First-principles data

In the lab, unstrained SiO2 (hexagonal, P3121) shows a band gap of 8.9 eV (direct). alpha-quartz silica in P3₂21 (+2.25% shear strain between [1-100] and [0001]) was studied in PBEsol, where its computed band gap equals 5.71 eV.